Computed values

1T-tin diselenide, Sn self-interstitial by r²SCAN+rVV10 with HSE06 band edges (remark: further charges may be stable) => ZPL energy for electron capture by the +4 charge state 0.77 eV, relaxation energy E<sub>rel</sub> (electron capture, initial charge +4) 0.09 eV, mean phonon energy E<sub>ph</sub> for capture of an electron by the +4 charge state 21 meV, Huang–Rhys factor S (lower bound, electron capture, q = +4) 4.1, configuration-coordinate crossing-point barrier for electron capture by the +4 charge state 1.36 eV, emission peak energy for radiative electron capture in charge state +4 0.69 eV
BiSb3Te6 (P21/m), Te vacancy, site 2e at 0.57 0.25 0.89 by r²SCAN+rVV10 with HSE06 band edges (remark: further charges may be stable) => ZPL energy for electron capture by the +1 charge state 0.35 eV, relaxation energy E<sub>rel</sub> (electron capture, initial charge +1) 0.22 eV, mean phonon energy E<sub>ph</sub> for capture of an electron by the +1 charge state 11 meV, Huang–Rhys factor S (lower bound, electron capture, q = +1) 20.2, configuration-coordinate crossing-point barrier for electron capture by the +1 charge state 0.02 eV
CaGaO(BO<sub>3</sub>) (Ccc2), Li incorporated on the Ca sublattice by r²SCAN with HSE06 band edges => ZPL energy for electron capture by the 0 charge state 3.84 eV, relaxation energy E<sub>rel</sub> (electron capture, initial charge 0) 1.32 eV, mean phonon energy E<sub>ph</sub> for capture of an electron by the 0 charge state 87 meV, configuration-coordinate crossing-point barrier for electron capture by the 0 charge state 1.20 eV, emission peak energy for radiative electron capture in charge state 0 2.52 eV, luminescence band width at 300 K for capture of an electron by the defect with charge 0 0.83 eV
ordered Mg<sub>0.25</sub>Hg<sub>0.25</sub>Zn<sub>0.5</sub>S (I-42m), missing S atom by r²SCAN with HSE06 band edges => ZPL for capture of a valence-band hole (initial charge state +1) 1.53 eV, relaxation energy for hole capture in charge state +1 1.45 eV, mean energy of the phonons coupled to hole capture by a centre of charge +1 12 meV, S (Huang–Rhys, lower bound) for h⁺ capture at q = +1 118.8, classical NMP hole-capture barrier (initial charge state +1) 0.00 eV
Ba<sub>3</sub>CdTa<sub>2</sub>O<sub>9</sub> (barium cadmium tantalate) (P-3m1), Ti incorporated on the Ta sublattice by r²SCAN with HSE06 band edges => ZPL energy for electron capture by the 0 charge state 4.10 eV, relaxation energy E<sub>rel</sub> (electron capture, initial charge 0) 1.51 eV, mean phonon energy E<sub>ph</sub> for capture of an electron by the 0 charge state 51 meV, Huang–Rhys factor S (lower bound, electron capture, q = 0) 29.4, configuration-coordinate crossing-point barrier for electron capture by the 0 charge state 1.11 eV, emission peak energy for radiative electron capture in charge state 0 2.59 eV
MgGa<sub>2</sub>SnAs<sub>4</sub> (I-42m), missing As atom by r²SCAN+rVV10 with HSE06 band edges => ZPL for capture of a valence-band hole (initial charge state 0) 0.86 eV, relaxation energy for hole capture in charge state 0 0.49 eV, mean energy of the phonons coupled to hole capture by a centre of charge 0 14 meV, S (Huang–Rhys, lower bound) for h⁺ capture at q = 0 34.8, classical NMP hole-capture barrier (initial charge state 0) 0.07 eV
ordered ZnTe<sub>0.5</sub>Se<sub>0.5</sub> (I-42d), Se-on-Zn antisite by r²SCAN+rVV10 with HSE06 band edges => ZPL for capture of a valence-band hole (initial charge state -1) 1.48 eV, relaxation energy for hole capture in charge state -1 0.86 eV, mean energy of the phonons coupled to hole capture by a centre of charge -1 12 meV, S (Huang–Rhys, lower bound) for h⁺ capture at q = -1 71.9, classical NMP hole-capture barrier (initial charge state -1) 0.11 eV, photoluminescence peak energy for radiative recombination of a valence-band hole with the defect in charge state -1 0.62 eV
zircon-type scandium phosphate (I4<sub>1</sub>/amd), Mn incorporated on the Sc sublattice by r²SCAN with HSE06 band edges => ZPL energy for electron capture by the 0 charge state 4.65 eV, relaxation energy E<sub>rel</sub> (electron capture, initial charge 0) 1.22 eV, mean phonon energy E<sub>ph</sub> for capture of an electron by the 0 charge state 82 meV, Huang–Rhys factor S (lower bound, electron capture, q = 0) 14.9, configuration-coordinate crossing-point barrier for electron capture by the 0 charge state 2.40 eV, emission peak energy for radiative electron capture in charge state 0 3.42 eV
rhombohedral bismuth triiodide, Bi self-interstitial by r²SCAN+rVV10 with HSE06 band edges (remark: further charges may be stable) => ZPL energy for electron capture by the 0 charge state 1.56 eV, relaxation energy E<sub>rel</sub> (electron capture, initial charge 0) 0.34 eV, mean phonon energy E<sub>ph</sub> for capture of an electron by the 0 charge state 13 meV, Huang–Rhys factor S (lower bound, electron capture, q = 0) 26.1, configuration-coordinate crossing-point barrier for electron capture by the 0 charge state 1.09 eV, emission peak energy for radiative electron capture in charge state 0 1.22 eV
La<sub>4</sub>Al<sub>2</sub>O<sub>9</sub> (P2<sub>1</sub>/c), missing Al atom, Wyckoff position 4e at (0.15, 0.19, 0.62) by r²SCAN with HSE06 band edges => ZPL energy for electron capture by the -1 charge state 3.17 eV, relaxation energy E<sub>rel</sub> (electron capture, initial charge -1) 3.55 eV
Sr<sub>3</sub>Al<sub>2</sub>P<sub>4</sub> (C2/c), P self-interstitial by r²SCAN with HSE06 band edges => ZPL energy for electron capture by the 0 charge state 1.03 eV, relaxation energy E<sub>rel</sub> (electron capture, initial charge 0) 0.42 eV, emission peak energy for radiative electron capture in charge state 0 0.60 eV, luminescence band width at 300 K for capture of an electron by the defect with charge 0 0.38 eV
zinc-blende magnesium selenide, Cu incorporated on the Mg sublattice by r²SCAN+rVV10 with HSE06 band edges => ZPL energy for electron capture by the 0 charge state 2.02 eV, relaxation energy E<sub>rel</sub> (electron capture, initial charge 0) 0.30 eV, mean phonon energy E<sub>ph</sub> for capture of an electron by the 0 charge state 36 meV, Huang–Rhys factor S (lower bound, electron capture, q = 0) 8.4, configuration-coordinate crossing-point barrier for electron capture by the 0 charge state 2.48 eV, emission peak energy for radiative electron capture in charge state 0 1.72 eV
stibnite-type BiSbSe<sub>3</sub>, Se self-interstitial by r²SCAN+rVV10 with HSE06 band edges (remark: further charges may be stable) => ZPL for capture of a valence-band hole (initial charge state +1) 0.84 eV, relaxation energy for hole capture in charge state +1 0.49 eV
Ca<sub>5</sub>Ga<sub>6</sub>O<sub>14</sub> (Cmc2<sub>1</sub>), F incorporated on the O sublattice, crystallographic site 8b, atomic coordinates (0.16, 0.15, 0.91) by r²SCAN with HSE06 band edges => ZPL for capture of a valence-band hole (initial charge state 0) 4.14 eV, relaxation energy for hole capture in charge state 0 2.08 eV, mean energy of the phonons coupled to hole capture by a centre of charge 0 44 meV, S (Huang–Rhys, lower bound) for h⁺ capture at q = 0 46.9, classical NMP hole-capture barrier (initial charge state 0) 0.51 eV, photoluminescence peak energy for radiative recombination of a valence-band hole with the defect in charge state 0 2.06 eV
trigonal potassium hexafluorogermanate, Ge self-interstitial by r²SCAN with HSE06 band edges => ZPL for capture of a valence-band hole (initial charge state 0) 4.73 eV, relaxation energy for hole capture in charge state 0 1.73 eV, mean energy of the phonons coupled to hole capture by a centre of charge 0 44 meV, S (Huang–Rhys, lower bound) for h⁺ capture at q = 0 38.8, classical NMP hole-capture barrier (initial charge state 0) 1.31 eV, photoluminescence peak energy for radiative recombination of a valence-band hole with the defect in charge state 0 3.00 eV
ordered Mg<sub>0.125</sub>Zn<sub>0.875</sub>Se (F-43m), Hf incorporated on the Mg sublattice by r²SCAN with HSE06 band edges (remark: further charges may be stable) => ZPL for capture of a valence-band hole (initial charge state +1) 1.72 eV, relaxation energy for hole capture in charge state +1 0.25 eV, mean energy of the phonons coupled to hole capture by a centre of charge +1 25 meV, S (Huang–Rhys, lower bound) for h⁺ capture at q = +1 9.9, classical NMP hole-capture barrier (initial charge state +1) 2.19 eV, photoluminescence peak energy for radiative recombination of a valence-band hole with the defect in charge state +1 1.47 eV